Calculated properties

| Crystal | Space group | Case | Theory | Remark | Result |
|---|---|---|---|---|---|
| FeVTa₂ | P4/mmm, No. 123 | - | r²SCAN+rVV10 | doubtful | density of states within about 0.4 eV of the Fermi level 0.760 states/eV per atom; spin polarisation near the Fermi level 13.70 %; largest spin moment on one atom 1.387 μB |
| Y₈C₂BiP₃ | Amm2, No. 38 | - | BEEF-vdW | - | density of states within about 0.4 eV of the Fermi level 0.693 states/eV per atom |
| W₃Ti₂S₄Se₆ | P3m1, No. 156 | - | HSE06 | - | density of states within about 0.4 eV of the Fermi level 0.307 states/eV per atom |
| NbBaP₂O₈ | C2/m, No. 12 | point defect S_O (site 2 of 3), 1 out of 24 | r²SCAN+D3(BJ) | doubtful: the average over energy may be far from the value at the Fermi level itself, and can even change the other way | density of states within about 0.4 eV of the Fermi level 0.451 states/eV per atom |
| Rh₈IrRuV₂ | C2/m, No. 12 | under +2.4% shear between [100] and [010] | HSE06 | - | density of states within about 0.4 eV of the Fermi level 0.614 states/eV per atom |
| Fe8Al7Pt | Cmmm | middle pair | PBEsol | - | density of states within about 0.4 eV of the Fermi level 1.214 states/eV per atom; spin polarisation near the Fermi level -37.86 %; net spin moment of the cell 7.893 μB; largest spin moment on one atom 0.955 μB |
| Zr₃CN₂ | P6̄m2, No. 187 | neutral point defect V_Zr (site 3 of 4), 36-site supercell | HSE12s | - | density of states within about 0.4 eV of the Fermi level 0.246 states/eV per atom |
| Mo₂NbO₈ | C2/m, No. 12 | - | PBEsol | - | density of states within about 0.4 eV of the Fermi level 0.229 states/eV per atom |
| Mo₃K₂As₃ | P6̄m2, No. 187 | neutral point defect Hᵢ, 32-site supercell | r2SCAN | - | density of states within about 0.4 eV of the Fermi level 0.436 states/eV per atom |
| CrMnTiO₆ | P312, No. 149 | - | EV93 | not the ground state | density of states within about 0.4 eV of the Fermi level 0.331 states/eV per atom; spin polarisation near the Fermi level 99.84 %; largest spin moment on one atom 2.722 μB |
| Ta2CN | P-3m1 | - | PBEsol | - | density of states within about 0.4 eV of the Fermi level 0.342 states/eV per atom |
| ordered Hf₀.₇₅Zr₀.₂₅Ru | Pmmm, No. 47 | neutral point defect V_Hf (site 2 of 2), 32-site supercell | HISS | - | density of states within about 0.4 eV of the Fermi level 0.201 states/eV per atom |
| MgTiOs2 | Cmmm | - | PBEsol | - | density of states within about 0.4 eV of the Fermi level 0.922 states/eV per atom; shear modulus (Hill average) 86.28 GPa; Young's modulus (Hill average) 224.0 GPa; Poisson's ratio (Hill average) 0.298; longitudinal speed of sound in a polycrystal 4.838 km/s; transverse speed of sound in a polycrystal 2.593 km/s |
| ordered Cd₀.₇₅Hg₀.₂₅SbAs₀.₇₅P₀.₂₅ | R3m, No. 160 | - | r2SCAN | - | density of states within about 0.4 eV of the Fermi level 0.372 states/eV per atom; highest zone-centre vibration of the computed cell 210.4 cm⁻¹; energy of mixing from Cd3HgSb4As4 and Cd3HgSb4P4 in the R3m structure 3.737 meV/atom |
| ReMnBa₂O₆ | I4/mmm, No. 139 | neutral point defect V_O (site 1 of 2), 30-site supercell | r2SCAN | doubtful | density of states within about 0.4 eV of the Fermi level 0.342 states/eV per atom; spin polarisation near the Fermi level -46.19 %; net spin moment of the cell 8.604 μB; largest spin moment on one atom 4.207 μB |
| Au3Ag2In4 | P3m1 | neutral Ag-on-Au antisite (next to 1 Ag and 7 In), 36-atom cell | r2SCAN | - | density of states within about 0.4 eV of the Fermi level 0.339 states/eV per atom |